DFT results

trigonal Hf3ZrSe5Te3 (space group P3m1) | rVV10 | ΔEf: -1.09 eV/atom
rhombohedral Sc6OsO12 (space group R-3) | r2SCAN meta-GGA | in-plane electron effective mass m*ab: 3.1 mₑ | electron mass parallel to the c-axis: 3.4 mₑ
Ag2ZnZr2F14 (space group C2/m) | r2SCAN meta-GGA | distance to the convex hull: 7 meV per atom | E_coh per atom: 4.58 eV/atom | ρ: 4.42 g cm⁻³
monoclinic HfO2 (space group P2_1/c), pair made of a missing O atom and substitutional Si on the Hf site | HSE06 hybrid DFT (remark: some electrons of Si_Hf–v_O(-4) may be the host's own; some electrons of Si_Hf(-2) may be the host's own) | association energy (positive if bound) for Si_Hf²⁻ + v_O²⁻ ⇌ (Si_Hf–v_O)⁴⁻: 1.30 eV
NaCl-type NaBr, -1% [110] uniaxial strain | r2SCAN meta-GGA | ρ: 3.293 g cm⁻³ | nearest-neighbor distance averaged over all atoms: 2.955 angstrom | d_min(Na–first shell): 2.955 angstrom | first-shell Na bond distance (max.): 2.970 angstrom | mean lateral strain ε_lat: 0.212 %; vs measured: unstrained NaBr (NaCl structure, Fm-3m): density = 3.2 g/cm³
monoclinic La10Y9S27 (space group C2/m) | r2SCAN meta-GGA | La 5d PDOS at EF (states/eV/La atom): 0.23 | La 4f PDOS at EF (states/eV/La atom): 0.054 | Y 4d PDOS at EF (states/eV/Y atom): 0.14 | S 3p PDOS at EF (states/eV/S atom): 0.013
trigonal KBiGeTe3 (space group P3m1) | r2SCAN+rVV10 shifted to the HSE06 gap | n⊥c (λ = 589 nm): 6.79 | refractive index for 589 nm light polarised parallel to the c-axis: 4.90
orthorhombic Ag3SiS4 (space group Pmn2_1) | r2SCAN meta-GGA | Vzz(Si): -0.49 ×10²¹ V/m² | ηQ(Si): 0.50
monoclinic Pb2Sn2HgS5 (space group Cm), +1.5% (010) biaxial strain | MACE-MPA-0 (machine-learned potential) | frequency of the lowest Γ-point optical mode (negative values denote imaginary frequencies): 23.28 cm⁻¹
tetragonal WFeNiIr (space group I-4m2) | r2SCAN + SOC | m_orb(Fe) for M ∥ c: 0.099 μB | m_orb(Ir) for M ∥ c: 0.026 μB | Fe orbital magnetic moment (spin quantization axis along a): 0.080 μB
monoclinic Li3TaO4 (space group P2/c), absolute temperature 300 K | r2SCAN meta-GGA | frequency below which phonons contribute 50% of κL: 45 cm⁻¹ | frequency below which phonons contribute 90% of κL: 104 cm⁻¹
tetragonal Sc8RhTi31N40 (space group P4/m) | r2SCAN meta-GGA | magnetic moment per atom: 0.00 μB per atom
monoclinic YRh(BO3)2 (space group C2/c) | r2SCAN meta-GGA | magnetic moment per atom: 0.00 μB per atom
hexagonal HfS (space group P6_3/mmc) | r2SCAN meta-GGA | rigidity modulus: 97.2 GPa | Young's modulus (Y): 242 GPa | lateral contraction ratio ν: 0.25 | ρ: 10.3 g cm⁻³ | bulk modulus under hydrostatic loading: 158 GPa | universal elastic anisotropy index: 1.2
KNaHfF6 (space group P-31c) | r2SCAN shifted to the HSE06 gap | threshold energy for direct absorption of 1 per micrometer: 9.60 eV | theoretical excess of the optical onset over the energy gap: 0.19 eV | threshold energy for direct absorption of 10 per micrometer: 10.15 eV | direct-transition absorption coefficient α(589 nm): 0.00 per μm | theoretical maximum power conversion efficiency of a 0.5 μm thick solar cell from direct absorption: 0.0 %
anticotunnite Li2O, (001) slab, Li-terminated, with O beneath | r2SCAN meta-GGA | γ_surf: 0.73 J/m^2
monoclinic La3Pd7Sb4 (space group C2/m) | r2SCAN meta-GGA | density of states at the Fermi level: 0.48 per eV per atom
rhombohedral Ga5N2PSb2 (space group R3m) | HSE06 hybrid DFT | theoretical band gap: 0.00 eV
tetragonal Ta5VPt2 (space group P-4m2) | DFT (PBEsol) | N(E) within ~0.2 eV of EF: 1.204 states/eV per atom | spin polarization near EF: 11.20 % | maximum local spin moment: 0.495 μB
NiLa3O (space group Pm-3m) | SG4 | frequency of the lowest Γ-point optical mode (negative values denote imaginary frequencies): -51.11 cm⁻¹
tetragonal La5ZnGe2 (space group I4/mcm) | r2SCAN meta-GGA | dNN(Ge–Ge): 2.77 angstrom | La–Ge nearest-neighbor distance: 3.12 angstrom | La–Zn nearest-neighbor distance: 3.33 angstrom
cubic In3Ga (space group Fm-3m) | r2SCAN meta-GGA | free-carrier plasma energy without interband screening: 9.83 eV | ħω of the lowest plasmon: 11.45 eV | localised surface plasmon Q factor (−ε1/ε2) for 633 nm light: 3.7 | solar absorptance αs (opaque): 8 % | T_lum (film thickness 10 nm): 13 % | mean ε2 over 800–2500 nm (interband only, no Drude term): 55
rhombohedral InAl4P4Sb (space group R3m), +1.5% [11-20] uniaxial strain | PET-OMat-S (machine-learned potential) | elastic strain energy: 1.448 meV per atom | uniaxial stress (+ tensile, − compressive): 1.332 GPa
trigonal TlGeVO5 (space group P3_1) | HSE06 hybrid DFT | theoretical Eg (direct): 3.91 eV
monoclinic BaSe2 (space group C2/c), substitutional Sb on the Se site | HSE06 hybrid DFT (remark: further charges may be stable) | (+/-) charge transition level above the VBM: 0.84 eV | (+/-) charge transition level below the CBM: 0.80 eV
tetragonal Ca2PtN2 (space group I4/mmm) | r2SCAN meta-GGA | first moment of the normalized phonon density of states: 281 cm⁻¹ | TD derived from the average phonon frequency: 539 K | maximum phonon gap: 243 cm⁻¹ | zero-point energy (ZPE): 52.2 meV per atom | cv at 298 K: 0.344 J/g·K
Si(NH2)2F2 (space group C2/m) | r2SCAN+rVV10 | effective mass of electrons at an angle of 9° to [101]: 0.47 mₑ | electron effective mass along b: 0.50 mₑ | electron m* at 21° relative to the c axis: 0.54 mₑ
trigonal CsV2AsO8 (space group P-3) | r2SCAN meta-GGA | Vzz(Cs): 3.68 ×10²¹ V/m² | ηQ(Cs): 0.00 | modulus of the cesium nuclear quadrupole coupling e²Qq/h: 0.306 MHz | max. NQR freq. (Cs): 0.065 MHz | Vzz(V): -1.65 ×10²¹ V/m² | ηQ(V): 0.00
orthorhombic Mg3HgO4 (space group Pmn2_1), absolute temperature 600 K | r2SCAN meta-GGA | κL along a: 5.0 W/m·K | LTC along the b-axis: 3.9 W/m·K | lattice thermal conductivity along [001]: 6.2 W/m·K
cubic TmPtSb (space group F-43m), absolute temperature 600 K | r2SCAN meta-GGA | cubic anharmonicity of the forces at classical thermal amplitudes as a percentage of the harmonic term: 22 | four-phonon percentage of the total scattering rate of heat-carrying phonons: 14 | off-diagonal contribution to lattice thermal conductivity in percent: 2
hexagonal BaTiO3 (space group P63/mmc), (10-10) surface, ending in 2 O over Ba2Ti2O2, from the bulk band edges | HSE06 hybrid DFT | E_vac − E_CBM: 2.25 eV; vs measured: BaTiO3 (phase not stated): surface electron affinity = 3.82 eV (conduction band minimum relative to vacuum)
Li2ZnFe(PO4)2 (space group P21/m) | r2SCAN+U | distance to the convex hull: 13 meV per atom | ρ: 3.77 g cm⁻³